{"compound": "Pm3Tm", "space_group": "P63/mmc, No. 194", "method": "r²SCAN", "remark": "4f moments left out", "site magnetic moment (max.) [Bohr magnetons]": 0.20, "magnetization [T]": 0.00, "magnitude of the spin polarisation P at the Fermi energy [%]": 0.00, "E(lowest non-FM order) − E(FM) [meV per magnetic atom]": -7}
{"compound": "Cu3NiO4", "space_group": "P-1, No. 2", "method": "r2SCAN+U", "site magnetic moment (max.) [Bohr magnetons]": 1.64, "magnetization [T]": 0.00}
{"compound": "FeRhAl2", "space_group": "P4/mmm", "method": "r²SCAN", "site magnetic moment (max.) [Bohr magnetons]": 2.14, "magnetization [T]": 0.00, "magnitude of the spin polarisation P at the Fermi energy [%]": 0.00, "E(lowest non-FM order) − E(FM) [meV per magnetic atom]": -25}
{"compound": "zinc-blende cobalt mononitride", "method": "r²SCAN", "site magnetic moment (max.) [Bohr magnetons]": 0.65, "magnetization [T]": 0.424, "magnitude of the spin polarisation P at the Fermi energy [%]": 45, "E(lowest non-FM order) − E(FM) [meV per magnetic atom]": 11}
{"compound": "Y5Mo2O12", "space_group": "C2/m, No. 12", "method": "r²SCAN", "remark": "the magnetic order is undecided", "site magnetic moment (max.) [Bohr magnetons]": 0.20, "magnetization [T]": 0.05, "E(lowest non-FM order) − E(FM) [meV per magnetic atom]": 0.0}
{"compound": "CoSc2VN4", "space_group": "P1, No. 1", "method": "r²SCAN", "site magnetic moment (max.) [Bohr magnetons]": 2.30, "magnetization [T]": 0.03, "magnitude of the spin polarisation P at the Fermi energy [%]": 23, "E(lowest non-FM order) − E(FM) [meV per magnetic atom]": -15}
{"compound": "FeGaGe2", "space_group": "Cmmm, No. 65", "method": "r²SCAN", "site magnetic moment (max.) [Bohr magnetons]": 1.86, "magnetization [T]": 0.00, "magnitude of the spin polarisation P at the Fermi energy [%]": 0.00, "E(lowest non-FM order) − E(FM) [meV per magnetic atom]": -82}
{"compound": "Ba2V3O9", "space_group": "Cc", "method": "r2SCAN+U", "site magnetic moment (max.) [Bohr magnetons]": 0.71, "magnetization [T]": 0.00, "E(lowest non-FM order) − E(FM) [meV per magnetic atom]": -3}
{"compound": "diyttrium carbide electride", "space_group": "R-3m, No. 166", "method": "r2SCAN+D4", "site magnetic moment (max.) [Bohr magnetons]": 0.02, "magnetization [T]": 0.05, "magnitude of the spin polarisation P at the Fermi energy [%]": 5}
{"compound": "Zr3TiN4", "space_group": "Pm-3m", "method": "r²SCAN", "remark": "the magnetic order is undecided", "site magnetic moment (max.) [Bohr magnetons]": 0.28, "magnetization [T]": 0.00, "magnitude of the spin polarisation P at the Fermi energy [%]": 0.00, "E(lowest non-FM order) − E(FM) [meV per magnetic atom]": -3}
{"compound": "SrNiHf2O6", "space_group": "Pm", "method": "r2SCAN+U", "site magnetic moment (max.) [Bohr magnetons]": 1.65, "magnetization [T]": 0.00, "E(lowest non-FM order) − E(FM) [meV per magnetic atom]": -96}
{"compound": "LiYMn3O8", "space_group": "Cm, No. 8", "method": "r2SCAN+U", "remark": "the magnetic order is undecided", "site magnetic moment (max.) [Bohr magnetons]": 2.61, "magnetization [T]": 0.73, "E(lowest non-FM order) − E(FM) [meV per magnetic atom]": 0.0}
{"compound": "rhombohedral perovskite LaCuO3", "method": "r²SCAN", "site magnetic moment (max.) [Bohr magnetons]": 0.71, "magnetization [T]": 0.00, "E(lowest non-FM order) − E(FM) [meV per magnetic atom]": -90}
{"compound": "titanium monoxide", "space_group": "F-43m, No. 216", "method": "r²SCAN", "site magnetic moment (max.) [Bohr magnetons]": 0.31, "magnetization [T]": 0.13, "magnitude of the spin polarisation P at the Fermi energy [%]": 36}
{"compound": "Mn2CoB4", "space_group": "Pmmm, No. 47", "method": "r²SCAN", "site magnetic moment (max.) [Bohr magnetons]": 2.73, "magnetization [T]": 0.00, "magnitude of the spin polarisation P at the Fermi energy [%]": 0.00, "E(lowest non-FM order) − E(FM) [meV per magnetic atom]": -22}
{"compound": "2H-niobium ditelluride", "space_group": "P63/mmc, No. 194", "method": "r2SCAN+rVV10", "remark": "the magnetic order is undecided", "site magnetic moment (max.) [Bohr magnetons]": 0.59, "magnetization [T]": 0.00, "magnitude of the spin polarisation P at the Fermi energy [%]": 0.00, "E(lowest non-FM order) − E(FM) [meV per magnetic atom]": -0.8}
{"compound": "Tb16WP15", "space_group": "Im-3m, No. 229", "method": "PBEsol", "remark": "4f moments left out", "site magnetic moment (max.) [Bohr magnetons]": 2.06, "magnetization [T]": 0.00, "magnitude of the spin polarisation P at the Fermi energy [%]": 0.00, "E(lowest non-FM order) − E(FM) [meV per magnetic atom]": -33}
{"compound": "Eu", "space_group": "Cmme", "method": "r2SCAN+rVV10", "site magnetic moment (max.) [Bohr magnetons]": 7.27, "magnetization [T]": 0.00, "magnitude of the spin polarisation P at the Fermi energy [%]": 0.00, "E(lowest non-FM order) − E(FM) [meV per magnetic atom]": -57.5, "expt.": "Eu (bcc, Im-3m): ordered moment 5.9 μB (for Eu, neutron diffraction)"}
{"compound": "AlVO2(BO3)", "space_group": "Cc, No. 9", "method": "r2SCAN+U", "remark": "the magnetic order is undecided", "site magnetic moment (max.) [Bohr magnetons]": 0.82, "magnetization [T]": 0.17, "E(lowest non-FM order) − E(FM) [meV per magnetic atom]": 0.0}
{"compound": "Mn4AlSb4", "space_group": "I4/m, No. 87", "method": "r²SCAN", "site magnetic moment (max.) [Bohr magnetons]": 3.88, "magnetization [T]": 0.90, "magnitude of the spin polarisation P at the Fermi energy [%]": 37, "E(lowest non-FM order) − E(FM) [meV per magnetic atom]": 19}
{"compound": "La6MoSb2", "space_group": "P-62m, No. 189", "method": "r²SCAN", "site magnetic moment (max.) [Bohr magnetons]": 0.82, "magnetization [T]": 0.11, "magnitude of the spin polarisation P at the Fermi energy [%]": 45}
{"compound": "Bi3GaTe6", "space_group": "Cm", "method": "r2SCAN+rVV10", "remark": "the magnetic order is undecided", "site magnetic moment (max.) [Bohr magnetons]": 0.24, "magnetization [T]": 0.00, "magnitude of the spin polarisation P at the Fermi energy [%]": 6}
{"compound": "Ta3Ir4Al2Sb3", "space_group": "P4/mmm", "method": "r2SCAN+rVV10", "site magnetic moment (max.) [Bohr magnetons]": 0.50, "magnetization [T]": 0.00, "magnitude of the spin polarisation P at the Fermi energy [%]": 0.00, "E(lowest non-FM order) − E(FM) [meV per magnetic atom]": -17}
{"compound": "η-carbide-type Ti3Cu3O", "method": "r²SCAN", "site magnetic moment (max.) [Bohr magnetons]": 0.26, "magnetization [T]": 0.19, "magnitude of the spin polarisation P at the Fermi energy [%]": 11, "E(lowest non-FM order) − E(FM) [meV per magnetic atom]": 12}
{"compound": "V3In2Sn5", "space_group": "Amm2", "method": "r²SCAN", "site magnetic moment (max.) [Bohr magnetons]": 1.70, "magnetization [T]": 0.00, "magnitude of the spin polarisation P at the Fermi energy [%]": 3}
{"compound": "Pb8ThZr6TcO24", "space_group": "R3, No. 146", "method": "r²SCAN", "remark": "the magnetic order is undecided", "site magnetic moment (max.) [Bohr magnetons]": 1.69, "magnetization [T]": 0.06}
{"compound": "Mn9Ir4Pd7", "space_group": "P4/m, No. 83", "method": "r²SCAN", "site magnetic moment (max.) [Bohr magnetons]": 3.98, "magnetization [T]": 0.14, "magnitude of the spin polarisation P at the Fermi energy [%]": 12, "E(lowest non-FM order) − E(FM) [meV per magnetic atom]": -108}
{"compound": "MnFePd2", "space_group": "P4/mmm, No. 123", "method": "r²SCAN", "site magnetic moment (max.) [Bohr magnetons]": 4.07, "magnetization [T]": 0.00, "magnitude of the spin polarisation P at the Fermi energy [%]": 0.00, "E(lowest non-FM order) − E(FM) [meV per magnetic atom]": -71}
{"compound": "Rb2NaFeF6", "space_group": "Fm-3m, No. 225", "method": "r2SCAN+U", "site magnetic moment (max.) [Bohr magnetons]": 4.09, "magnetization [T]": 0.00, "E(lowest non-FM order) − E(FM) [meV per magnetic atom]": -1}
{"compound": "Mn2Ga2S5", "space_group": "P-3m1, No. 164", "method": "r2SCAN+rVV10", "site magnetic moment (max.) [Bohr magnetons]": 4.27, "magnetization [T]": 0.00, "E(lowest non-FM order) − E(FM) [meV per magnetic atom]": -58}
{"compound": "Cr7Ge", "space_group": "C2/m, No. 12", "method": "r²SCAN", "remark": "the magnetic order is undecided", "site magnetic moment (max.) [Bohr magnetons]": 2.73, "magnetization [T]": 0.00, "magnitude of the spin polarisation P at the Fermi energy [%]": 0.00}
{"compound": "Gd2BiI2", "space_group": "P-3m1", "method": "r2SCAN+rVV10", "site magnetic moment (max.) [Bohr magnetons]": 7.13, "magnetization [T]": 0.00, "magnitude of the spin polarisation P at the Fermi energy [%]": 0.00, "E(lowest non-FM order) − E(FM) [meV per magnetic atom]": -17}